At the DFT-r2SCAN level, hexagonal HfTa2Ti3N6 [P-6m2] (remark: doubtful) shows a ρc (phonon-limited, 300 K) of 39.84 μΩ·cm.